formula  space group  case  theory  remark  result
Ni3Ti-type TiPd3  -  dilute-limit Al incorporation  DFT-r2SCAN  it replaces Ti  heat of solution at saturation -0.18 eV; change of volume -1.4 Å³ per solute atom
FeAu3O6  C2/m  at 300 K  r2SCAN+U  -  lattice thermal conductivity within one 100 nm grain (a) 9.9 W/(m K); lattice thermal conductivity within one 100 nm grain (b) 12 W/(m K); lattice thermal conductivity within one 100 nm grain (c) 8.6 W/(m K)
Ta5Sb4 (tantalum antimonide)  I4/m, no. 87  neutral Ta monovacancy (12-fold site), 27-atom simulation cell, Sb-rich chemical potentials  r2SCAN+SOC  doubtful: it includes the strain energy of another functional's geometry  formation energy 3.02 eV
V2MnPd8  C2/m  -  DFT-r2SCAN  -  electrons per atom (filled shells, V 3d) 3.7; band centre from the Fermi level (filled shells, V 3d) -2.05 eV; electrons per atom (filled shells, Mn 3d) 5.4; band centre from the Fermi level (filled shells, Mn 3d) -3.10 eV; electrons per atom (filled shells, Pd 4d) 9.3; band centre from the Fermi level (filled shells, Pd 4d) -3.09 eV
Sc4AlC2Bi  P-6m2, no. 187  -  DFT-r2SCAN  -  field gradient Vzz (Al) -6.11 ×10²¹ V/m²; field gradient's asymmetry (Al) 0.00; quadrupole coupling size (Al) 21.6 MHz; highest NQR line (Al) 6.49 MHz; field gradient Vzz (C) 0.55 ×10²¹ V/m²; field gradient's asymmetry (C) 0.00
Zn2Si3O8  P4332, no. 212  -  MPB, on r2SCAN with the gap of HSE06  -  shortest wavelength at which a waveguide's dispersion is anomalous 529 nm
MgAl2Se4 (magnesium aluminum selenide)  R-3m, no. 166  -  DFT-r2SCAN  -  bulk modulus 27 GPa
TaNiVS4 (tantalum nickel vanadium sulfide)  Imma, no. 74  -  r2SCAN with spin–orbit coupling  -  orbital moments (spins along b, Ni) 0.072 μB; orbital moments (spins along b, V) -0.009 μB; orbital moments (spins along a, Ni) 0.044 μB; orbital moments (spins along a, Ta) -0.017 μB; orbital moments (spins along a, V) -0.016 μB
ScNb2B6 (scandium niobium boride)  P6/mmm, no. 191  (10-11) slab  DFT-r2SCAN  -  surface energy 2.99 J/m²
V5P3 (vanadium phosphide)  P63/mcm, no. 193  -  DFT-r2SCAN  -  hydrostatic bulk modulus 165 GPa
Na5ErMo4O16 (sodium erbium molybdenum oxide)  I41/a, no. 88  -  DFT-r2SCAN  -  distance to the next valence band 0.00 eV
La2Ni3AgSi4 (lanthanum nickel silver silicide)  P-4m2, no. 115  -  DFT-r2SCAN  -  electrons per atom (filled shells, La 5d) 2.4; band centre from the Fermi level (filled shells, La 5d) -2.78 eV; electrons per atom (filled shells, La 4f) 0.2; band centre from the Fermi level (filled shells, La 4f) -1.96 eV; electrons per atom (filled shells, Ni 3d) 8.8; band centre from the Fermi level (filled shells, Ni 3d) -2.08 eV